Computed values

When Sc3Ga (P63/mmc, #194) is calculated with r²SCAN (remark: metallic, and in good metals electrons carry most of the heat), the B/G is 1.66, the longitudinal wave velocity is 5.62 km/s, the S-wave velocity V_S is 3.24 km/s, the average sound velocity is 3.60 km/s, the characteristic Debye temperature Θ is 388 K and the κ_min is 0.88 W/m-K.
We ran r²SCAN on Mg2Si5N8 (Cc, #9) and found that its B/G is 1.48, its longitudinal wave velocity is 10.3 km/s, its S-wave velocity V_S is 6.14 km/s, its average sound velocity is 6.79 km/s, its characteristic Debye temperature Θ is 904 K and its κ_min is 2.5 W/m-K.
We ran r²SCAN on SrNiRh2Ga4 (R-3m, #166) (remark: metallic, and in good metals electrons carry most of the heat) and found that its B/G is 2.26, its longitudinal wave velocity is 4.39 km/s, its S-wave velocity V_S is 2.32 km/s, its average sound velocity is 2.59 km/s, its characteristic Debye temperature Θ is 298 K and its κ_min is 0.75 W/m-K.
We ran r²SCAN on La2YC6 (C2/m, #12) (remark: metallic, and in good metals electrons carry most of the heat) and found that its B/G is 2.49, its longitudinal wave velocity is 5.58 km/s, its S-wave velocity V_S is 2.85 km/s, its average sound velocity is 3.20 km/s, its characteristic Debye temperature Θ is 378 K and its κ_min is 0.99 W/m-K.
When Ti4GaP (P4/mcc, #124) is calculated with r²SCAN (remark: metallic, and in good metals electrons carry most of the heat), the B/G is 1.44, the longitudinal wave velocity is 7.24 km/s, the S-wave velocity V_S is 4.34 km/s, the average sound velocity is 4.81 km/s, the characteristic Debye temperature Θ is 575 K and the κ_min is 1.4 W/m-K.
We ran r2SCAN+rVV10 on Y6P2Te3S (C2/m, #12) (remark: metallic, and in good metals electrons carry most of the heat) and found that its B/G is 1.56, its longitudinal wave velocity is 5.16 km/s, its S-wave velocity V_S is 3.03 km/s, its average sound velocity is 3.36 km/s, its characteristic Debye temperature Θ is 341 K and its κ_min is 0.72 W/m-K.
We ran r²SCAN on MgCu4Al8 (I4/mmm) (remark: metallic, and in good metals electrons carry most of the heat) and found that its B/G is 1.86, its longitudinal wave velocity is 6.56 km/s, its S-wave velocity V_S is 3.67 km/s, its average sound velocity is 4.09 km/s, its characteristic Debye temperature Θ is 496 K and its κ_min is 1.3 W/m-K.
When C26H32N2NiO2S4 (P-1, #2) is calculated with r2SCAN+rVV10, the B/G is 2.61, the longitudinal wave velocity is 3.49 km/s, the S-wave velocity V_S is 1.76 km/s, the average sound velocity is 1.97 km/s, the characteristic Debye temperature Θ is 276 K and the κ_min is 0.87 W/m-K.